DFT results

Task: estimate the DFT (r2SCAN) result for LiHgPd2F8 (#12).
Answer: net spin moment 0.00 μ_B/atom

Q: What does DFT (r2SCAN) give for LaZn13 (Fm-3c)?
A: The net spin moment is 0.00 μ_B/atom.

Task: estimate the hybrid DFT (HSE06) result for Mo3Ni (#223) (in the unit cell of Ta3Ni).
Answer: net spin moment 0.08 μ_B/atom

Q: What does rev-vdW-DF2 give for KIrAs (#129)?
A: The net spin moment is 0.00 μ_B/atom.

Task: estimate the N12 result for Ti2Co3Ag2 (#160).
Answer: net spin moment 0.43 μ_B/atom

Q: What does DFT (r2SCAN) give for ZrMo2Fe9 (#166)?
A: The net spin moment is 1.74 μ_B/atom.

Task: estimate the r2SCAN+U result for Ac3Cu2CoO9 (#164).
Answer: net spin moment 0.00 μ_B/atom

Task: estimate the r2SCAN+U result for InCrTaO6 (#102).
Answer: net spin moment 0.22 μ_B/atom

Q: What does DFT-PBEsol give for the FeCr2Se4(110) surface (#12) (6.8 Å slab)?
A: The net spin moment is 1.01 μ_B/atom.

Task: estimate the DFT (r2SCAN) result for RhSF (#12).
Answer: net spin moment 0.00 μ_B/atom

Q: What does DFT (r2SCAN) give for Nb2CS MAX phase?
A: The net spin moment is 0.00 μ_B/atom.

Q: What does DFT (r2SCAN) give for MnPd4Cu4 (#139)?
A: The net spin moment is 0.51 μ_B/atom.

Task: estimate the DFT (r2SCAN) result for HfNi7 (#187).
Answer: net spin moment 0.29 μ_B/atom

Q: What does DFT (r2SCAN) give for Ba5In2 (#72)?
A: The net spin moment is 0.00 μ_B/atom.

Task: estimate the DFT (LDA) result for V2Au3Zn (#123).
Answer: net spin moment 0.00 μ_B/atom

Q: What does DFT (r2SCAN) give for CeCrOSe2 (#12)?
A: The net spin moment is 0.80 μ_B/atom.